Simulation summary

| formula | space group | theory | result | expt. |
|---|---|---|---|---|
| KCeTiO4 | P4/nmm | r2SCAN+U | energy above the ground-state hull 0.0 meV per atom; density 4.91 g/cm^3 | - |
| Ca6N2Se3 | No. 167 | r2SCAN shifted to the HSE06 gap | computed excess of the optical onset over the energy gap 0.52 eV; direct-transition absorption onset at α = 10 × 10⁴ cm⁻¹ 3.50 eV; absorption coefficient at 589 nm from direct transitions 0.00 per μm; ideal solar cell efficiency η (thickness L = 0.5 μm, direct absorption) 3.5 % | - |
| rhombohedral AlF3(01-12)/tetragonal CoF2(100) heterojunction | - | r2SCAN+rVV10 with HSE06 band edges | VBO (AlF3 − CoF2) -3.52 eV; CBO (AlF3 − CoF2) 2.26 eV | - |
| BaCaPd2Zn2 | No. 164 | r²SCAN | mean atoms-in-molecules (AIM) charge on Ba 1.25 e; mean atoms-in-molecules (AIM) charge on Ca 1.37 e; mean atoms-in-molecules (AIM) charge on Pd -1.15 e; mean atoms-in-molecules (AIM) charge on Zn -0.16 e | - |
| In3NpF7 | No. 8 | r2SCAN+U | width of the fully spin-polarized energy window below the VBM 0.08 eV; energy of the other spin channel's band edge above the conduction band minimum 0.37 eV | - |
| C14H15N3OS | No. 4 | r2SCAN+rVV10 | electron density-of-states effective mass 3.2 m0; Nc at room temperature 1.4e+20 cm⁻³; energy of the next conduction band above the lowest one 0.01 eV; mh* (DOS) 22 m0; effective density of states for holes at room temperature 2.6e+21 cm⁻³; energy spacing of the two uppermost valence bands 0.00 eV | - |
| LaAgSi | No. 194 | r²SCAN | ρλ figure of merit along the worst transport axis 189 ×10⁻¹⁶ Ω m² | - |
| BaBe2Si2O7 | No. 31 | r²SCAN | energy above the ground-state hull 0.0 meV per atom; cohesive energy 6.40 eV per atom; density 4.01 g/cm^3 | BaBe2Si2O7 (barylite, Pna21): density 4.046 g/cm³ |